DFT results

r2SCAN+rVV10 shifted to the HSE06 gap predicts that Cs3La3HfS8 (space group R-3m) has a direct optical absorption onset E_onset at 1 μm⁻¹ of 3.22 eV, a computed absorption onset energy minus bandgap of 0.26 eV, a direct optical absorption onset E_onset at 10 μm⁻¹ of 3.65 eV, an α_dir(589 nm) of 0.00 per μm and an ideal solar conversion efficiency of a 0.5 micron thick PV cell without phonon-assisted absorption of 2.8 %.
r2SCAN+rVV10 shifted to the HSE06 gap gives KNaLaCl₅ (space group C2/c, monoclinic) a direct optical absorption onset E_onset at 1 μm⁻¹ of 6.17 eV, a computed absorption onset energy minus bandgap of 0.04 eV, a direct optical absorption onset E_onset at 10 μm⁻¹ of 6.40 eV, an α_dir(589 nm) of 0.00 per μm and an ideal solar conversion efficiency of a 0.5 micron thick PV cell without phonon-assisted absorption of 0.0 %.
r2SCAN shifted to the HSE06 gap + SOC gives Cs₂H₂Po (space group C2/c, monoclinic) a direct optical absorption onset E_onset at 1 μm⁻¹ of 2.97 eV, a computed absorption onset energy minus bandgap of 0.27 eV, a direct optical absorption onset E_onset at 10 μm⁻¹ of 3.15 eV, an α_dir(589 nm) of 0.00 per μm and an ideal solar conversion efficiency of a 0.5 micron thick PV cell without phonon-assisted absorption of 4.4 %.
r2SCAN+rVV10 shifted to the HSE06 gap gives Rb₅I₄Br (space group I4/mmm, tetragonal) a direct optical absorption onset E_onset at 1 μm⁻¹ of 4.93 eV, a computed absorption onset energy minus bandgap of 0.05 eV, a direct optical absorption onset E_onset at 10 μm⁻¹ of 5.82 eV, an α_dir(589 nm) of 0.00 per μm and an ideal solar conversion efficiency of a 0.5 micron thick PV cell without phonon-assisted absorption of 0.0 %.
r2SCAN+rVV10 shifted to the HSE06 gap gives C₂₀H₂₂N₄O₆ (space group P1̄, triclinic) a direct optical absorption onset E_onset at 1 μm⁻¹ of 3.36 eV, a computed absorption onset energy minus bandgap of 0.07 eV, a direct optical absorption onset E_onset at 10 μm⁻¹ of 3.38 eV, an α_dir(589 nm) of 0.00 per μm and an ideal solar conversion efficiency of a 0.5 micron thick PV cell without phonon-assisted absorption of 1.9 %.
r2SCAN+U shifted to the HSE06 gap predicts that Sr6Co3ScO12 (space group P1) has a direct optical absorption onset E_onset at 1 μm⁻¹ of 2.93 eV, a computed absorption onset energy minus bandgap of 0.10 eV, a direct optical absorption onset E_onset at 10 μm⁻¹ of 3.65 eV, an α_dir(589 nm) of 0.00 per μm and an ideal solar conversion efficiency of a 0.5 micron thick PV cell without phonon-assisted absorption of 5.2 %.
r2SCAN shifted to the HSE06 gap gives GdPS₄ (space group I4₁/acd, tetragonal) a direct optical absorption onset E_onset at 1 μm⁻¹ of 3.36 eV, a computed absorption onset energy minus bandgap of 0.07 eV, a direct optical absorption onset E_onset at 10 μm⁻¹ of 3.92 eV, an α_dir(589 nm) of 0.00 per μm and an ideal solar conversion efficiency of a 0.5 micron thick PV cell without phonon-assisted absorption of 1.9 %.
r2SCAN shifted to the HSE06 gap + SOC predicts that CaYb(CN2)Cl2 (space group Cm) has a direct optical absorption onset E_onset at 1 μm⁻¹ of 2.79 eV, a computed absorption onset energy minus bandgap of 0.03 eV, a direct optical absorption onset E_onset at 10 μm⁻¹ of 2.89 eV, an α_dir(589 nm) of 0.00 per μm and an ideal solar conversion efficiency of a 0.5 micron thick PV cell without phonon-assisted absorption of 7.2 %.
r2SCAN shifted to the HSE06 gap + SOC predicts that LaAtCl2 (space group P21/m) has a direct optical absorption onset E_onset at 1 μm⁻¹ of 2.97 eV, a computed absorption onset energy minus bandgap of 0.09 eV, a direct optical absorption onset E_onset at 10 μm⁻¹ of 3.68 eV, an α_dir(589 nm) of 0.00 per μm and an ideal solar conversion efficiency of a 0.5 micron thick PV cell without phonon-assisted absorption of 5.0 %.
r2SCAN+U shifted to the HSE06 gap predicts that MgMn2(BO3)2 (space group R-3) has a direct optical absorption onset E_onset at 1 μm⁻¹ of 5.74 eV, a computed absorption onset energy minus bandgap of 0.84 eV, a direct optical absorption onset E_onset at 10 μm⁻¹ of 5.85 eV, an α_dir(589 nm) of 0.00 per μm and an ideal solar conversion efficiency of a 0.5 micron thick PV cell without phonon-assisted absorption of 0.0 %.
r2SCAN shifted to the HSE06 gap gives LiSb(BO₃)₂ (space group P2₁/c, monoclinic) a direct optical absorption onset E_onset at 1 μm⁻¹ of 5.74 eV, a computed absorption onset energy minus bandgap of 0.26 eV, a direct optical absorption onset E_onset at 10 μm⁻¹ of 6.24 eV, an α_dir(589 nm) of 0.00 per μm and an ideal solar conversion efficiency of a 0.5 micron thick PV cell without phonon-assisted absorption of 0.0 %.
r2SCAN shifted to the HSE06 gap gives PbBi₂Ta₂O₉ (space group Cmcm, orthorhombic) a direct optical absorption onset E_onset at 1 μm⁻¹ of 4.14 eV, a computed absorption onset energy minus bandgap of 0.99 eV, a direct optical absorption onset E_onset at 10 μm⁻¹ of 4.92 eV, an α_dir(589 nm) of 0.00 per μm and an ideal solar conversion efficiency of a 0.5 micron thick PV cell without phonon-assisted absorption of 0.1 %.